Simulation summary

1. SrAu2In2 in Pnma, No. 62: r2SCAN ε′(633 nm) -13, Im(ε) at 633 nm 13
2. Sc8P3OS3 in R-3m, No. 166: r2SCAN ε′(633 nm) -0.36, Im(ε) at 633 nm 6.4
3. Pd8PTe2 in C2/m: r2SCAN ε′(633 nm) -1.2, Im(ε) at 633 nm 15
4. Li4Pd3Si in R32, No. 155: r2SCAN ε′(633 nm) -3.6, Im(ε) at 633 nm 13